r²SCAN+rVV10 predicts that the (010) surface of In2TiSe5 (P-1) has a specific surface energy of 0.4 J m-2. r²SCAN gives rhombohedral Li₆NpO₆ (R3̄m) a magnetization M of 0.0 μ_B/atom. PBEsol on HSE06 bands + SOC gives trigonal LiIrSe₂ (P3̄m1) a directionally averaged hole mobility at 300 K of 80.52 cm² V⁻¹ s⁻¹, a hole mobility perpendicular to the c axis at 300 K of 92.39 cm² V⁻¹ s⁻¹ and a μh,c (300 K) of 56.79 cm² V⁻¹ s⁻¹. PBEsol gives the point defect Ga_Al (3-fold site) in hexagonal BaSr₄InAl₅ (P6̄m2) (sublattice concentration 1/20) a DOS within ~0.4 eV of EF of 0.595 states/eV per atom. r²SCAN+rVV10 gives orthorhombic Nb₂SeO₆ (Immm) a mass per unit volume of 3.97 g/cm3, a decomposition energy ΔEd (compound minus competing phases) of 313 meV/atom and a cohesive energy (E_coh) of 5.80 eV atom⁻¹. HSE06 predicts that the point defect Ti_Te in amorphous TeO₂ (mean across sites) (remark: this method missed its lab check; a learned potential made the glass) has an ε_vert(-1→0) − E_VBM of 1.67 eV and a vertical (Franck–Condon) -1 → 0 transition level below the CBM of 2.23 eV. r²SCAN predicts that LaNiPt2 (R-3m) has a n(La 5d) per atom summed over filled states of 2.2, a centre of gravity of the occupied La 5d states with respect to the Fermi energy of -3.24 eV, a n(La 4f) per atom summed over filled states of 0.2, a centre of gravity of the occupied La 4f states with respect to the Fermi energy of -2.37 eV, a n(Ni 3d) per atom summed over filled states of 8.8 and a centre of gravity of the occupied Ni 3d states with respect to the Fermi energy of -1.62 eV. r²SCAN with HSE06 band edges gives the point defect N_O in ilmenite-type lithium metaniobate (remark: further charges may be stable) a 0–0 transition energy for electron capture starting from charge state 0 of 3.35 eV, a Franck-Condon shift dFC for capture of an electron by a center of charge 0 of 1.30 eV, an average phonon energy for electron capture in charge state 0 of 67 meV, a S (Huang–Rhys, lower bound) for e⁻ capture at q = 0 of 19.3 and a peak photon energy emitted if electron capture by the 0 charge state is radiative of 2.06 eV.